compound  symmetry  theory  remark  result
W3MoSe8  P-6m2  r²SCAN and r²SCAN+rVV10  signs depend on the cell's orientation  Pockels tensor component r22 -0.10 pm/V
BiGaTe  #6  r²SCAN and r²SCAN+rVV10  signs depend on the cell's orientation  Pockels tensor component r33 2.99 pm/V; Pockels tensor component r11 -1.86 pm/V; Pockels tensor component r62 1.46 pm/V; Pockels tensor component r21 1.21 pm/V; Pockels tensor component r51 -0.71 pm/V; Pockels tensor component r53 0.60 pm/V